## Mg₂Cu₃Al in P6₃/mmc, hexagonal
r2SCAN results
real part of the relative permittivity at 633 nm: -6.7
imaginary part of the dielectric constant at a wavelength of 633 nm: 25

## Rb₂Ca₂Si₃O₉ in Pc, monoclinic
r2SCAN results
remark: signs depend on the cell's orientation
electronic contribution to the electro-optic coefficient r23: 0.50 pm/V
electronic contribution to the electro-optic coefficient r33: -0.32 pm/V
electronic contribution to the electro-optic coefficient r42: 0.50 pm/V
electronic contribution to the electro-optic coefficient r21: 0.00 pm/V
electronic contribution to the electro-optic coefficient r51: -0.10 pm/V
electronic contribution to the electro-optic coefficient r53: -0.08 pm/V

## PdSi₂ in Fm3̄m, cubic
r2SCAN results
remark: elastically unstable
second-order elastic constant C11: 134 GPa
second-order elastic constant C12: 141 GPa
second-order elastic constant C44: 30.5 GPa

## CaMg2AsP in P3m1, at 600 K
r2SCAN results
a-axis κph within one 100 nm crystallite: 2.6 W/m·K
grain-interior phonon thermal conductivity parallel to b at 100 nm grain size: 2.6 W/m·K
c-axis lattice thermal conductivity of a single 100 nm grain: 1.7 W/m·K

## Al₂Se₂S in C2/m, monoclinic, at a temperature of 300 K
r2SCAN+rVV10 results
lattice thermal conductivity: 5.2 W/m·K
isotopically pure lattice thermal conductivity: 5.3 W/m·K
κph with boundary scattering for 100 nm grains: 3.3 W/m·K
lattice thermal diffusivity: 3.2 mm²/s
CV per unit volume: 1.63 MJ/(m³ K)
heat-capacity-weighted anharmonic linewidth (% of frequency): 3.0

## Bi₂PS₂ in C2/m, monoclinic
HSE06 results
computed Eg^dir: 0.643 eV
median photon energy of the optical transitions: 3.643 eV

## B in place of Si at the interface of SiO2 on Si(001), model with a dimer, 0.42×10¹⁴ per cm²
r2SCAN results
remark: includes band bending; an idealized interface; this method failed its lab check
dopant-induced potential step at the SiO₂/Si interface (positive when SiO₂ bands rise relative to Si): 0.36 eV

## amorphous Zr80Ti20
r2SCAN results
remark: a learned potential made the glass
mass density (ρ): 6.20 g/cm³